At the r²SCAN+rVV10 level, a Si2N2O (110)/Mo (100) junction (remark: an idealized interface; this method failed its lab check) shows an inverse interfacial capacitance density in the static limit of -1.7 m²/F and an interface contribution to EOT (relaxed ions) of -0.6 Å.